Calculated properties

| Compound | Symmetry | Theory | Remark | Result |
|---|---|---|---|---|
| ZnMnO3 | No. 148 | PBEsol+U | - | net moment per formula unit 0.00 μB |
| V4PtAu5N2 | No. 187 | r2SCAN | the magnetic order is undecided | total magnetic moment per formula unit 0.00 μB |
| BaLa2Al2Ge2 | Imm2 | r2SCAN | - | net magnetic moment 0.00 μB per formula unit |
| NbMo2ReS8 | No. 187 | LDA | - | total spin moment 0.01 μB/formula unit |
| CuCdV2O6 | Immm | r2SCAN | - | magnetic moment per formula unit 1.0 μB |
| CaSc2FeO6 | No. 148 | mTASK | another spin order may be lower | total magnetic moment 4.0 μB/formula unit |
| Sc3Bi2Te | No. 63 | r2SCAN+rVV10 | - | net moment 0.00 μB/formula unit |
| NdNi4Si | Cmmm | r2SCAN | 4f moments left out | net magnetic moment 0.00 μB/formula unit |
| Rb2TaI2Br4 | No. 69 | r2SCAN+rVV10 | - | total magnetic moment 0.00 μB per formula unit |
| Cs2HgS | No. 225 | PBE | - | net moment per formula unit 0.00 μB |
| SrTiN2 | P4/nmm | r2SCANh | - | net magnetic moment 0.00 μB/formula unit |
| Y2Ni2I | No. 187 | r2SCAN+rVV10 | the magnetic order is undecided | net moment 0.24 μB/formula unit |
| LiCrCl2F2 | No. 113 | r2SCAN+U | - | total magnetic moment per formula unit 0.00 μB |
| Ba3La2Co3Te4 | No. 166 | r2SCAN | - | net magnetic moment 2.69 μB per formula unit |
| Ag2Se (silver selenide) | No. 62 | r2SCAN+rVV10 | - | net moment per formula unit 0.00 μB |
| MnFePd3Ni3 | P-4m2 | TPSS | another spin order may be lower | total magnetic moment 9.78 μB per formula unit |
| MgHg2Se2S | No. 36 | HSE06+D3 | - | magnetic moment 0.00 μB per formula unit |
| Rb2NaBiBr6 | No. 225 | r2SCAN+rVV10 | - | magnetic moment 0.00 μB per formula unit |
| Co3Cu | P-6m2 | PBE | another spin order may be lower | total spin moment 4.77 μB per formula unit |
| NiAs-type titanium monosulfide | - | r2SCAN | - | net magnetic moment 0.00 μB per formula unit |
| Na2MnSnBr6 | R3 | LDA | another spin order may be lower | net magnetic moment per formula unit 5.0 μB |
| Fe4Co2PtNi | No. 38 | PBEsol | another spin order may be lower | total magnetic moment per formula unit 15.11 μB |
| NiSe4 | No. 14 | r2SCAN+rVV10 | - | net moment 0.21 μB/formula unit |
| SrAuZn | P-6m2 | PBEsol | - | net magnetic moment 0.00 μB/formula unit |
| SnTaVS6 | No. 149 | rev-vdW-DF2 | another spin order may be lower | net moment 0.97 μB/formula unit |
| TiNb2WMoTc2 | No. 62 | r2SCAN | - | net moment 0.00 μB/formula unit |
| Na4IrO5 | No. 79 | r2SCAN | - | total magnetic moment per formula unit 0.00 μB |
| AgIn3Se5 | No. 8 | r2SCAN+rVV10 | - | total magnetic moment per formula unit 0.00 μB |
| Tm2NiPd3Pb2 | Pn-3m | PBEsol | 4f moments left out | total magnetic moment 0.00 μB per formula unit |
| Y2O3 (yttrium oxide) | No. 167 | r2SCAN | - | total spin moment per formula unit 0.00 μB |
| Ba2YIrO6 | No. 225 | r2SCAN | - | net moment 2.0 μB/formula unit |
| PtMn | No. 123 | PBEsol | - | total spin moment per formula unit 0.00 μB |